Calculated properties

ThZn2C2 [P-3m1] | r²SCAN | cell volume V (Z = 1): 71.25 Å³ | volume per atom: 14.25 Å³
Cd2SnSSe2 [P-3m1] | PET-MAD-S 1.6 (machine-learned potential) | cell volume V (Z = 1): 140.1 Å³
TaNbRh2In [Cmcm] | HSE | cell volume V (Z = 4): 336.5 Å³
monoclinic TaWMo2C4 [P2/m] | HISS+SOC | cell volume V: 82.00 Å³ | number of formula units Z: 1
tetragonal MgLaPd2Ga [I-4m2] | MS2 | cell volume V: 201.3 Å³ | number of formula units Z: 2
orthorhombic BeH2 [Cmce] | rev-vdW-DF2 | cell volume V: 76.56 Å³ | number of atoms in the cell: 12
tetragonal BiInO2Se [I4mm] | LDA | cell volume V: 168.5 Å³ | number of formula units Z: 2
tetragonal TaPdNi2Ge2 [P4mm] | SevenNet-0 (machine-learned potential) | cell volume V (6 atoms): 85.48 Å³
orthorhombic GaAlN2 [Pmn2_1] | LDA | cell volume V: 85.51 Å³ | number of formula units Z: 2 | volume per atom: 10.69 Å³
monoclinic ordered SnS1.5Te0.5 [Pm] | optPBE-vdW | cell volume V: 163.4 Å³ | number of atoms in the cell: 6 | volume per atom: 27.23 Å³
trigonal Ti4SnSe10 [P-3m1] | rev-vdW-DF2 | cell volume V: 337.4 Å³ | number of atoms in the cell: 15
α-Sr | vdW-DF3-opt2 | cell volume V: 207.2 Å³ | number of atoms in the cell: 4
NaCr2O5 [C2/c] | r2SCAN+U | cell volume V: 371.5 Å³ | number of formula units Z: 4
triclinic ZnAlGaSe2STe [P1] | GGA-PBEsol | cell volume V: 170.8 Å³ | number of atoms in the cell: 7
tetragonal MoCoNiCu [I-4m2] | PET-OMat-S (machine-learned potential) | cell volume V (8 atoms): 96.25 Å³
AgCuCdSiS4 [I-4] | r²SCAN | cell volume V: 328.3 Å³ | number of formula units Z: 2
tetragonal CuFeO2 [I-4m2] | r2SCAN+U | cell volume V (Z = 2): 113.4 Å³ | volume per atom: 14.18 Å³
hexagonal CrIr5 [P-62m] | TM | cell volume V (6 atoms): 81.79 Å³
tetragonal TlAs [P4/nmm] | rev-vdW-DF2 | cell volume V: 102.8 Å³ | number of atoms in the cell: 4 | volume per atom: 25.70 Å³
Na2Ta2(P2O7)3 [P63/m] | r²SCAN | cell volume V (62 atoms): 905.8 Å³
Ti8Mo2Mn [C2/m] | r²SCAN | cell volume V (Z = 2): 363.7 Å³ | volume per atom: 16.53 Å³
cubic SrCu4Ag [F-43m] | r²SCAN | cell volume V: 384.0 Å³ | number of formula units Z: 4
tetragonal YRh2B2C [I4/mmm] | PET-OMat-S (machine-learned potential) | cell volume V (Z = 2): 148.6 Å³
LaYbNiN [Cmcm] | r²SCAN | cell volume V: 301.8 Å³ | number of formula units Z: 4
orthorhombic BiTi2O5 [Pbam] | r2SCAN+U+rVV10 | cell volume V: 397.4 Å³ | number of formula units Z: 4
tetragonal CaRu2Zn2B [P4/mmm] | vdW-DF-cx | cell volume V (6 atoms): 93.91 Å³
orthorhombic La3LuSe4F4 [Imm2] | r²SCAN | cell volume V (Z = 2): 604.8 Å³
monoclinic Rb2V2Br3Cl3 [Pm] | HSE03 (remark: not the ground state) | cell volume V: 299.2 Å³ | number of formula units Z: 1
orthorhombic Mg5S3SeTe [Imm2] | CAM-B3LYP | cell volume V: 505.2 Å³ | number of formula units Z: 2
orthorhombic LiTlCaO3 [Imm2] | r²SCAN | cell volume V (Z = 2): 152.4 Å³ | volume per atom: 12.70 Å³
orthorhombic Y2Te3 [Fddd] | r²SCAN | cell volume V (Z = 16): 2833 Å³
Cs2O2 [Immm] | HSE | cell volume V (8 atoms): 214.0 Å³